At the PBEsol+DMFT level, orthorhombic TiMoIr2Co4 [Amm2, #38] shows an electronic heat capacity coefficient γ of 21.240 mJ/(mol K²). At the PBEsol+DMFT level, Fe2Co2Al7 [C2/m] shows an electronic heat capacity coefficient γ of 39.48 mJ/(mol K²). At the PBEsol+DMFT level, hexagonal Zr3PtNiAgAl3 [P-6, #174] shows an electronic heat capacity coefficient γ of 12.231 mJ/(mol K²). According to PBEsol+DMFT, hexagonal YMn3Ni2 [P6/mmm, #191] (remark: not the ground state) has an electronic heat capacity coefficient γ of 77.04 mJ/(mol K²). At the PBEsol+DMFT level, tetragonal Co3Ni4 [I4/mmm, #139] shows an electronic heat capacity coefficient γ of 136.99 mJ/(mol K²). According to PBEsol+DMFT, rhombohedral Mo3Si4C7 [R3m, #160] (under 7.5 GPa pressure) has an electronic heat capacity coefficient γ of 11.76 mJ/(mol K²). According to PBEsol+DMFT, A15 V3As [Pm-3n] has an electronic heat capacity coefficient γ of 5.304 mJ/(mol K²). At the PBEsol+DMFT level, tetragonal Pd3Au [I4/mmm, #139] (under biaxial strain of -1.5% in the (100) plane) shows an electronic heat capacity coefficient γ of 16.208 mJ/(mol K²). According to PBEsol+DMFT, RuNi5 [Pmmn] has an electronic heat capacity coefficient γ of 47.214 mJ/(mol K²). At the PBEsol+DMFT level, VNiSi [Pnma] (-2.4% uniaxial strain along [001]) shows an electronic heat capacity coefficient γ of 8.109 mJ/(mol K²). At the PBEsol+DMFT level, rhombohedral Nb2AlC [R-3m, #166] shows an electronic heat capacity coefficient γ of 5.496 mJ/(mol K²). Experiment gives Nb2AlC (MAX phase, P63/mmc) a Sommerfeld coefficient of 6 mJ/(mol K²) (low-temperature heat capacity). At the PBEsol+DMFT level, tetragonal TiAuGeSi [P4/nmm, #129] shows an electronic heat capacity coefficient γ of 4.920 mJ/(mol K²).